First-principles data

GdIr3B2 (#191) by DFT-PBEsol -> current weighted mean free path at 300 K 4.4 nm, currents spin polarisation towards the majority -6 %
TiFe6Ge6 (#191) by DFT-PBEsol -> current weighted mean free path at 300 K 2.2 nm, size of the currents spin polarisation 0.0 %